According to PBEsol, monoclinic Ca$_3$MgSi$_6$ (Pm) has a volume of the conventional unit cell (10 atoms) of 238.8 Å³. According to GFN1-xTB (tight binding), monoclinic ZrTi$_2$SnS$_8$ (C2/m) has a unit-cell volume of 461.0 Å³, a number of atoms in the cell of 24 and a volume per atom of 19.21 Å³. According to PBEsol, tetragonal Sr$_5$Cl$_2$Br$_8$ (P4/n) has a unit cell volume of 893.5 Å³, a number of formula units Z of 2 and a volume per atom of 29.78 Å³. According to PET-OMAD-S (machine-learned potential), orthorhombic Si$_2$GeSn (Pmm2) has a cell volume of 95.49 Å³, a number of formula units Z of 1 and a volume per atom of 23.87 Å³. At the r²SCAN level, CuAu I shows a unit-cell volume (2 atoms) of 29.06 Å³. At the r²SCAN level, In4SnSe4 (Pa-3) shows a cell volume V (72 atoms) of 2153 Å³. According to LDA, Zn2Hg4STe5 (P3m1) has a cell volume of 360.8 Å³, a number of formula units Z of 1 and a volume per atom of 30.07 Å³. At the r²SCAN level, hexagonal ScAg$_2$Sn (P6$_3$/mmc) shows a cell volume V (8 atoms) of 163.4 Å³.